[r2SCAN] RuGe4 (I4/mcm): cell volume per atom = 17.9 Å³/atom
[r2SCAN] Mg4(CN2)N2 (Pnma): cell volume per atom = 11.1 Å³/atom
[r2SCAN] CrRh3 (P6_3/mmc): cell volume per atom = 13.5 Å³/atom
[r2SCAN+rVV10] InGa2N3 (Imm2): cell volume per atom = 12.6 Å³/atom
[HSE06] V6Mo3ZnW2 (Immm): cell volume per atom = 14.1 Å³/atom
[rVV10] CdSnS3 (R-3): cell volume per atom = 23.2 Å³/atom
[r2SCAN] TaW2N5 (P2_1/c): cell volume per atom = 10.7 Å³/atom
[HSE06] tungsten digermanide (WGe2) (Fddd): cell volume per atom = 15.0 Å³/atom